Computed values

## Al3GaO6 (space group R-3)
r2SCAN meta-GGA results
phonon contribution to the Helmholtz free energy (T = 50 K): 88 meV/atom
phonon contribution to the Helmholtz free energy (T = 100 K): 87 meV/atom
phonon contribution to the Helmholtz free energy (T = 200 K): 83 meV/atom
phonon contribution to the Helmholtz free energy (T = 298 K): 74 meV/atom
phonon contribution to the Helmholtz free energy (T = 600 K): 15 meV/atom
phonon contribution to the Helmholtz free energy (T = 1000 K): -117 meV/atom

## Nb2HfSi2 (space group P4/mbm)
r2SCAN meta-GGA results
Fermi-level DOS including spin-orbit effects: 0.21 per eV per atom
atomisation energy per atom including spin-orbit effects: 6.41 eV per atom

## In3Te2Se (space group I4/mmm)
r2SCAN+rVV10 results
EFG V_zz (Te): -2.71 ×10²¹ V/m²
EFG asymmetry parameter η at the Te site: 0.00
EFG V_zz (Se): 4.98 ×10²¹ V/m²
EFG asymmetry parameter η at the Se site: 0.00

## Ni3Ca2O8(310) slab (space group C2/m)
r2SCAN+U results
E_ad of H2O on a metal(loid) cation: -1.15 eV
E_ad of NH3 on a metal(loid) cation: -1.32 eV
ΔΔE_ads(H2O − NH3) at a metal/metalloid ion site: 0.17 eV

## NiCoNbSi2 (space group I-4m2)
r2SCAN meta-GGA results
lowest zone-center optical phonon frequency (negative if imaginary): 151.9 1/cm

## CaPd4Zn2 (space group Fmmm)
r2SCAN meta-GGA results
shortest Pd–Zn bond length: 2.50 Å
shortest Ca–Pd bond length: 2.75 Å

## CuCa2Si (space group Fm-3m)
DFT (PBEsol) results
lowest zone-center optical phonon frequency (negative if imaginary): 72.41 1/cm

## Y2ScSnC (space group P4/mmm)
r2SCAN meta-GGA results
4d-projected electron count per Y site in the occupied bands: 2.1
3d-projected electron count per Sc site in the occupied bands: 1.7
E_F-referenced center of mass of the occupied Sc 3d partial DOS: -2.19 eV
5s-projected electron count per Sn site in the occupied bands: 1.4
E_F-referenced center of mass of the occupied Sn 5s partial DOS: -7.92 eV
5p-projected electron count per Sn site in the occupied bands: 3.2

## CuCo3LuC (space group P6/mmm), uniaxial strain ε = +0.8% along [0001]
PET-OMat-S (machine-learned potential) results
strain energy E_s: 0.640 meV/atom
stress along the uniaxial loading direction (positive for tension): 2.109 GPa

## ZnIr3Hf4 (space group I4/mmm)
r2SCAN meta-GGA results
volume: 17.9 Å³/atom

## ScLiSi2O6 pyroxene (space group C2/c)
r2SCAN meta-GGA results
static dielectric constant ε_0: 8.4

## AgDy3GeS7 (space group P63), Zr-for-Dy substitution (Zr_{Dy})
DD-RSH-CAM results
remark: 4f levels left out
(0/+1) level relative to the valence band maximum: 2.16 eV
(0/+1) level's depth below the conduction band minimum: 1.00 eV

## Ba2LaRuO6 (space group R-3), +1.5% biaxial strain in the (0001) plane
HSE06 hybrid DFT results
remark: not the ground state
lowest zone-center optical phonon frequency (negative if imaginary): 70.63 1/cm

## La3GeS2 (space group Immm), (010) surface, 8.9 Å film
r2SCAN meta-GGA results
WF: 2.70 eV

## Ga13As21Te66 glass
r2SCAN+D3 results
remark: a learned potential made the glass
form. energy: -0.021 eV per atom

## TlLiNaSb (space group F-43m)
r2SCAN meta-GGA results
shortest Li–Tl bond length: 3.17 Å
shortest Na–Sb bond length: 3.17 Å
shortest Na–Tl bond length: 3.17 Å